Simulation summary

We ran r²SCAN on orthorhombic GeLaNNi2 (Cmcm, #63) and found that its volume is 14.6 Å³ per atom.

We ran GGA-PBEsol on ScZr3N4 (Cmmm) and found that its density of states within about 0.2 eV of the Fermi level is 0.288 states/eV per atom, its shear modulus (Hill average) is 168.8 GPa, its Young's modulus (Hill average) is 415.1 GPa, its Poisson's ratio (Hill average) is 0.230, its longitudinal speed of sound in a polycrystal is 8.478 km/s and its transverse speed of sound in a polycrystal is 5.021 km/s.